Calculated properties

La2AgIn3 (P3m1), at 4.5 GPa | HSE06 (remark: without LO-TO splitting) | highest zone-center phonon frequency: 173 cm-1
LiTaSiO5 (P2_1/c, no. 14) | r2SCAN shifted to the HSE06 gap | refractive index at long wavelengths: 1.82 | electronic permittivity: 3.30 | refractive index at 589 nm: 1.85 | birefringence at long wavelengths: 0.084 | birefringence at 589 nm: 0.092 | Abbe number: 38
NbWVC3 (Amm2) | r2SCAN | density: 9.652 g/cm³ | mean distance to the nearest neighbour: 2.176 Å | lattice constant a: 2.798 Å | lattice constant b: 2.935 Å | lattice constant c: 15.24 Å | mean distance from the V site to its 6 nearest neighbours: 2.160 Å
Ba2Pd5Ag5 (Pmmm, no. 47) | r2SCAN | width of hyperbolic range: 0.00 eV | mean interband ε2 from 800 to 2500 nm: 15
BaTi(AsO4)2 (C2/m, no. 12), n-type conduction | r2SCAN + spin-orbit coupling | Seebeck coefficient at 600 K (doping 1e+18 per cm³): -666 μV/K | Seebeck coefficient at 600 K (doping 1e+19 per cm³): -468 μV/K | Seebeck coefficient at 600 K (doping 1e+20 per cm³): -271 μV/K | Seebeck coefficient at 600 K (doping 1e+21 per cm³): -90 μV/K
LaCuSb (P-6m2, no. 187) | HSE06 | lowest optical phonon at the zone centre (negative if imaginary): 62.39 cm⁻¹
Ba12Cl5F19 (P-62m, no. 189) | r2SCAN (remark: signs depend on the cell's orientation) | electrons' part of the Pockels coefficient (r11): -0.07 pm/V
NaBa2CuH6 (Fm-3m) | r2SCAN | distance to the next valence band: 1.41 eV